| Crystal | Space group | Functional | Remark | Result |
|---|---|---|---|---|
| C2 Cl2 Sc2 Zr1 | R-3m | r2SCAN+rVV10 | - | conventional cell volume (hexagonal axes, 21 atoms) 345.2 Å³ |
| Ag1 Hg2 In1 Se1 Te3 | Cm | HSE06 hybrid DFT | - | conventional cell volume (16 atoms) 531.0 Å³ |
| Ag3 Al1 Ga2 S6 | P31c | r2SCAN meta-GGA | - | conventional cell volume (Z = 2) 448.2 Å³ |
| Sc2SbAs | R-3m | r2SCAN meta-GGA | - | conventional cell volume (hexagonal axes) 275.4 Å³; number of formula units Z 3 |
| BN | F-43m | r2SCAN meta-GGA | - | conventional cell volume (Z = 4) 47.04 Å³ |
| Ge2 Sc1 | Cmcm | GAM | doubtful: it relaxed to a cell whose proportions differ from the given one's by over 8% | conventional cell volume (Z = 4) 213.9 Å³ |
| BaSnZrTiO6 | P4mm | r2SCAN meta-GGA | - | conventional cell volume (Z = 1) 140.2 Å³ |
| B3 N1 P2 | Cmc2_1 | MACE-MPA-0 (machine-learned potential) | - | conventional cell volume (Z = 4) 246.1 Å³ |